Q: What does r²SCAN give for rhombohedral VMoCl6 in R-3, no. 148?
A: The net moment is 5.00 μB/formula unit.

Task: estimate the r²SCAN result for orthorhombic K2RuO4 (potassium ruthenate) in Pnma, no. 62.
Answer: net magnetic moment 0.00 μB per formula unit

Task: estimate the r²SCAN result for orthorhombic Li4Eu3Sb4 in Immm, no. 71.
Answer: net moment 20.70 μB/formula unit

Q: What does r²SCAN give for monoclinic Zn3Ti2N4 in Cm, no. 8?
A: The magnetic moment is 0.00 μB per formula unit.

Task: estimate the r²SCAN result for BaPd2P2 in P4/mmm.
Answer: net magnetic moment 0.00 μB per formula unit

Task: estimate the r²SCAN result for triclinic Al11O15N in P1, no. 1.
Answer: total spin moment 0.00 μB per formula unit

Task: estimate the r²SCAN result for monoclinic CaRuSb2Te6 in Pm, no. 6.
Answer: net magnetic moment 0.00 μB/formula unit

Q: What does HSEsol give for hexagonal WVS4 in P-6m2, no. 187 (remark: another spin order may be lower)?
A: The total spin moment per formula unit is 0.99 μB.

Q: What does GGA-PBEsol give for ZrV4As2 in P42/mnm?
A: The total spin moment is 0.00 μB/formula unit.

Task: estimate the r²SCAN result for monoclinic Ni5Ge in C2/m, no. 12.
Answer: net magnetic moment per formula unit 1.83 μB

Task: estimate the GGA-PBEsol result for tetragonal MoFe2AuN in P4/mmm, no. 123 (remark: another spin order may be lower).
Answer: total spin moment 4.86 μB/formula unit

Q: What does r2SCANh give for triclinic Na2Ba4V2O9(O2) in P-1, no. 2?
A: The total magnetic moment is 0.00 μB per formula unit.

Q: What does rev-vdW-DF2 give for rhombohedral Tl2CaS2 in R-3m, no. 166?
A: The net moment per formula unit is 0.00 μB.

Q: What does r²SCAN give for orthorhombic Mg2Mn2SiGe in Imma, no. 74 (remark: not the ground state)?
A: The total spin moment is 6.67 μB/formula unit.

Q: What does r²SCAN give for rhombohedral CaZnMn2N4 in R3m, no. 160?
A: The net moment is 0.00 μB/formula unit.

Task: estimate the r²SCAN result for monoclinic Y5Fe in C2/m, no. 12.
Answer: total spin moment per formula unit 0.00 μB

Task: estimate the r²SCAN result for Al5CO4N in P3.
Answer: total magnetic moment 0.00 μB/formula unit

Task: estimate the r2SCAN+D3(BJ) result for hexagonal VO2 (vanadium dioxide) in P63mc, no. 186 (remark: another spin order may be lower).
Answer: magnetic moment 1.00 μB/formula unit

Task: estimate the r2SCAN+rVV10 result for orthorhombic Sn2OClF in Cmme, no. 67.
Answer: total spin moment per formula unit 0.00 μB

Q: What does HSE06 give for cubic ScCo2 in Fd-3m, no. 227 (remark: doubtful: the cell isn't fully relaxed)?
A: The net moment is 2.64 μB per formula unit.

Q: What does r²SCAN give for monoclinic Sr2In3N2 in P21/m, no. 11?
A: The net magnetic moment is 0.00 μB/formula unit.

Q: What does r2SCAN+rVV10 give for Tl2OsBr2Cl4 in C2/m?
A: The total magnetic moment per formula unit is 0.00 μB.

Q: What does OFR2 give for Ba3FeBi2O9 in P-3m1 (remark: other calculations of this phase find no net moment)?
A: The total spin moment is 4.24 μB per formula unit.

Task: estimate the r2SCAN+U result for triclinic Fe3MoO6 in P-1, no. 2.
Answer: total magnetic moment per formula unit 0.00 μB

Q: What does r²SCAN give for MgZr4O9 in I-4?
A: The magnetic moment per formula unit is 0.00 μB.

Task: estimate the HSE06+D3 result for trigonal Nb3TeI7 in P3m1, no. 156.
Answer: magnetic moment 0.00 μB/formula unit

Task: estimate the r²SCAN result for Ga12O17 in P63/mmc.
Answer: net magnetic moment 0.00 μB/formula unit

Task: estimate the vdW-DF-cx result for orthorhombic PdCoAuIn in Pmmm, no. 47 (remark: another spin order may be lower).
Answer: total magnetic moment 1.08 μB/formula unit

Q: What does r²SCAN give for monoclinic Lu2CrTh3O12 in Cm, no. 8?
A: The magnetic moment per formula unit is 0.00 μB.

Q: What does r2SCAN+rVV10 give for tetragonal Ca2SnO2 in P4/nmm, no. 129?
A: The net magnetic moment per formula unit is 0.00 μB.

Task: estimate the r2SCAN+rVV10 result for tetragonal Ti2NbBi in P4/mmm, no. 123.
Answer: magnetic moment 0.00 μB/formula unit

Q: What does r²SCAN give for tetragonal CsTe4 in I4/mmm, no. 139?
A: The magnetic moment is 0.00 μB/formula unit.